Simulation summary

DFT (r2SCAN) predicts that NiSr₂Si₃ (P-62m, No. 189) has a resistivity at 300 K of a square wire 8 nm wide in r2SCAN, with any correction for spin-orbit coupling of 18.0 μΩ cm, a Drude lifetime of the electrons at 300 K in r2SCAN, with any correction for spin-orbit coupling of 13.7 fs, a phonon-limited resistivity at 77 K by Ziman's formula in r2SCAN, with any correction for spin-orbit coupling of 5.23 μΩ cm, a plasma energy in r2SCAN, with any correction for spin-orbit coupling of 3.16 eV, a rise of the phonon-limited resistivity with temperature at 300 K in r2SCAN, with any correction for spin-orbit coupling of 0.381 % per K and a ratio of the highest to the lowest resistivity by direction of 8.94.